Calculated properties

PbSi4C5 (I-4)
functional: GFN1-xTB (tight binding)
mean atomic volume: 12.1 Å³/atom

Pu$_2$ScBa$_3$O$_9$ (P-3m1, No. 164)
functional: r2SCAN
mean atomic volume: 15.8 Å³/atom

FeN$_3$O$_3$Br (P6$_3$mc, No. 186), at 3 GPa
functional: rVV10
mean atomic volume: 15.1 Å³/atom

Mg3ZnO2S2 (C2)
functional: HISS
mean atomic volume: 15.9 Å³/atom